crystal  space group  method  electronic density of states at the Fermi level N(E_F) [per eV per atom]
CuGe2P3  Imm2  r²SCAN  0.033
Pd5VP  P4/mmm  r²SCAN  0.44
Pd4YGe2  P42/mnm  r²SCAN  0.46
La4SbPSe2  P2/m  r²SCAN+rVV10  0.41
MgZn2-type Ru2Sm  -  r²SCAN  0.97
Au3Ca2Ba3  Cmcm  r²SCAN  0.83
Ag12Al3Sn  P4/mmm  r²SCAN  0.31
Sc6NbO12  R-3  r²SCAN  0.43
Ga2MgBa  P21/m  r²SCAN  0.38
AlTaPd2  P4/mmm  r²SCAN  0.55
La4CoIn3  P4/mmm  r²SCAN  0.56
Ir4NiW3  I4/mmm  r²SCAN  0.52
PdY4TeSe2  P2/m  r²SCAN+rVV10  0.56
Au3La2  I4/mmm  r²SCAN  0.57
Nb3CuSe6  P63/mcm  r²SCAN  0.65
Au2PtSr8  C2/m  r²SCAN  0.67
Zr3Co2RuGa3  P-62m  r²SCAN  0.56
Ir2La4Ca  Ima2  r²SCAN  0.89
Ni2LaSr3O8  Amm2  r²SCAN+U  0.071
AuSrBaSi3  Fmmm  r²SCAN  0.13
IrCa2Sb2  C2/m  r²SCAN+rVV10  0.45
Sn2Ba6Ge  P-62m  r²SCAN  0.023
AlZrIr2  P4/mmm  r²SCAN  0.39
Al2Cu3Pd4  P-3m1  r²SCAN  0.19
InCo2La2  Cmmm  r²SCAN  0.47
AgY6Se4  Cmcm  r²SCAN+rVV10  0.55
Au2CaBa2  P4/mbm  r²SCAN  0.73
Ru6SiP3  P21/m  r²SCAN  0.63
Hf3Al3N  Fd-3m  r²SCAN  0.41
Ni3Zr7  P63mc  r²SCAN  1.06
NiZr5As3  P63/mcm  r²SCAN  0.67
Ir3Rh3La2B4  P2/m  r²SCAN  0.41